[DFT-PBEsol] indium gallium aluminum phosphide InGaAl2P4 [P3m1, No. 156]: volume of the conventional unit cell = 172.3 Å³, number of formula units Z = 1, volume per atom = 21.53 Å³
[DFT-r2SCAN] Yb2O2Se [P-3m1, No. 164]: unit-cell volume (Z = 1) = 83.15 Å³, volume per atom = 16.63 Å³